Simulation summary

Mn₂Co₄AlSb (space group I4₁/amd), elements: metals by r2SCAN → energy cost of the most favourable interchange of two atoms of different species 0.07 eV
Gd₅As₂O₁₀I (space group C2/m) by r2SCAN → hull distance 0.0 meV/atom, cohesive energy per atom 6.07 eV/atom, density 7.27 g/cm3, spin-orbit-corrected formation energy per atom -2.978 eV/atom
BiNiO(AsO₄) (space group P1̄) by r2SCAN+DMFT at 600 K with no U on the anions, paramagnetic, at long wavelengths → long-wavelength index of refraction from dynamical mean-field theory 2.16
La₆PtAg₅ (space group Cmmm) by r2SCAN → absorptive part of the interband relative permittivity at 3 eV 6.8, absorptive part of the interband relative permittivity at 5 eV 6.2
Sr₂Rh₂Al (space group C2/c) by r2SCAN → g(EF) 0.39 per eV per atom
AlGeO₃ (space group P3̄1m), free holes by HSE06 with spin–orbit coupling → S at carrier concentration 1e+18 cm⁻³ and T = 900 K 663 uV/K, S at carrier concentration 1e+19 cm⁻³ and T = 900 K 465 uV/K, S at carrier concentration 1e+20 cm⁻³ and T = 900 K 277 uV/K, S at carrier concentration 1e+21 cm⁻³ and T = 900 K 141 uV/K
ZnAl₂Te₄ (space group I4̄) by PBEsol (remark: without LO-TO splitting) → highest Γ-point phonon frequency 324 1/cm
4H-SnS₂, V_Sn defect by HSE06 (remark: further charges may be stable) → (2+/4+) level relative to the valence band maximum 0.71 eV, (2+/4+) level's depth below the conduction band minimum 1.44 eV
AgInS₂ (space group R3̄m) by r2SCAN → hull distance 43 meV/atom, cohesive energy per atom 3.33 eV/atom, density 4.96 g/cm3; vs experiment: AgInS2 (chalcopyrite, I-42d): density = 5 g/cm³ (X-ray)
Ti₃SnO₈ (space group P2) by derived from HSE06, and from the study of self-trapping (r2SCAN, with the carrier's self-interaction removed), with any spin-orbit correction → calculated Eg (incl. any SOC shift) − STH level depth 2.29 eV
C₁₀H₈O₆Pb (space group C2/c) by r2SCAN+rVV10 → E_f -0.55 eV/atom
FeGaZn (space group Pmmm) by MACE-MPA-0 (machine-learned potential) → volume 15.8 Å^3/atom
Li₃Tb₃ZrS₈ (space group R3̄m) by HSE06 (remark: 4f levels left out) → calculated lowest direct bandgap 2.44 eV
ZnGaAlTe₄ (space group I4̄) by HSE06 → optical dielectric constant 7.89, index of refraction (n) 2.81, birefringence δ 0.015, below-bandgap Fresnel reflectance 0.226, αe 35.2 Å³ per formula unit
K2SrCdSb2 (space group Pmc21) by HSE06 → calculated lowest direct bandgap 0.86 eV
diamond cubic Si (space group Fd-3m), (100) surface, ending in Si over Si by r2SCAN → E_surf 1.50 J m-2; vs experiment: surface energy = 1.36 J/m² (diamond, single crystal, (100) face)